Simulation summary

Al₈Pd₃Y₃ (No. 12)
functional: DFT (r2SCAN)
Bader partial charge averaged over Y sites: 1.59 e
Bader partial charge averaged over Pd sites: -2.79 e
Bader partial charge averaged over Al sites: 0.45 e